According to r²SCAN+rVV10 with HSE06 band edges, tetragonal CuBSe2(103) covered by trigonal CaI2(0001) has a band offset VBM(CaI2) − VBM(CuBSe2) of -1.64 eV and a band offset CBM(CaI2) − CBM(CuBSe2) of 0.291 eV.